Simulation summary

sodium pentafluorotellurate(IV) (NaTeF5) (Pnma)
functional: r²SCAN
electric field gradient V_zz at Na: 0.92 ×10²¹ V/m²
Na-site field-gradient asymmetry parameter: 0.27
size of the Na NMR quadrupolar coupling C_Q: 2.31 MHz
maximum sodium nuclear quadrupole resonance (NQR) frequency: 1.17 MHz
electric field gradient V_zz at Te: -38.9 ×10²¹ V/m²
Te-site field-gradient asymmetry parameter: 0.02

calcium lanthanum bismuth oxide Ca2LaBiO6 (P21/c)
functional: HSE
calculated bandgap energy: 3.6 eV

SrPdPt2 intermetallic (R-3m)
functional: r²SCAN
CIELAB lightness L*: 83
colour parameter a*: 0.00
color parameter b*: 6
metric chroma C*_ab: 6

VCrC (P21212), (112) surface
functional: r²SCAN
surface energy per unit area: 2.9 J/m^2

CH6N6O5 (P-1)
functional: r²SCAN+rVV10
C11: 62.1 GPa
C12: 16.7 GPa
C13: 20.4 GPa
C22: 49.6 GPa
C23: 13.1 GPa
C33: 50.9 GPa

W (Im-3m)
functional: r²SCAN
DOS near E_F (about ±0.2 eV): 0.402 states/eV per atom
mean Fermi speed: 8.567 10⁵ m/s

LuCuSi (P63mc), +3% biaxial strain in the (0001) plane
functional: HSEsol
lowest ω_opt(Γ) (< 0 if imaginary): 98.38 cm-1

magnesium manganese oxide Mg3Mn2O8 (Cmce), at T = 300 K
functional: r²SCAN+U
phonon frequency below which 50% of the heat is carried for a grain size of 100 nm: 102 cm-1
phonon frequency below which 90% of the heat is carried for a grain size of 100 nm: 253 cm-1

uranium nickel phosphide UNiP2 (I4/mmm)
functional: r²SCAN
saturation magnetisation μ_0M_s: 0.28 T
Fermi-level spin polarization: 59 %

melt-quenched amorphous Hf36.6Al1.9O31.9N29.5
functional: r²SCAN
remark: a learned potential made the glass
static dielectric constant ε_0: 25.274

potassium nickel fluoride K2NiF5 (P4/mmm)
functional: r²SCAN+U
calculated bandgap energy: 1.9 eV

zirconium titanium tin selenide Zr2TiSn2Se10 (P3m1), -0.8% strain applied along the [1-100] axis
functional: rev-vdW-DF2
remark: doubtful: the gap is so narrow that the bands may be crossed or inverted
calculated min. direct gap: 0.195 eV

KAuZrTe2Se (P21/m)
functional: r²SCAN+rVV10
size of the Zr NMR quadrupolar coupling C_Q: 17.2 MHz
maximum zirconium nuclear quadrupole resonance (NQR) frequency: 4.76 MHz
electric field gradient V_zz at Se: 20.2 ×10²¹ V/m²
Se-site field-gradient asymmetry parameter: 0.18

Sr2CaLaIr intermetallic (P4/mmm)
functional: r²SCAN
ΔH_f: -0.2 eV per atom

NbPt (Pmma), (101) surface, ending in Nb over Pt
functional: r²SCAN
work function Φ: 4.1 eV

Ag4Al3 intermetallic (Immm), (001) plane strained biaxially by +2%
functional: HISS
mean atomic volume: 17 A^3/atom